{"compound": "NaSr2AcS4", "space_group": "P2/m", "method": "r2SCAN+rVV10", "distance to the next valence band [eV]": 0.00}
{"compound": "CsSb4O6I", "space_group": "P6/mmm, hexagonal", "method": "r2SCAN+rVV10", "distance to the next valence band [eV]": 0.56}
{"compound": "V4Rh5Sb5", "space_group": "I-4, tetragonal", "method": "DFT (r2SCAN)", "distance to the next valence band [eV]": 0.05}
{"compound": "KAgZnBr4", "space_group": "P2_1/m, monoclinic", "method": "r2SCAN+rVV10", "distance to the next valence band [eV]": 0.22}
{"compound": "RbAg3Br4", "space_group": "I-42m, tetragonal", "method": "r2SCAN+rVV10", "distance to the next valence band [eV]": 0.68}
{"compound": "MgHgSn2P4", "space_group": "I-4", "method": "r2SCAN+rVV10", "distance to the next valence band [eV]": 0.00}
{"compound": "LiAgCu2Br4", "space_group": "I-42m", "method": "r2SCAN+rVV10", "distance to the next valence band [eV]": 0.00}
{"compound": "C5H4ClNO", "space_group": "Fdd2, orthorhombic", "method": "r2SCAN+rVV10", "distance to the next valence band [eV]": 0.00}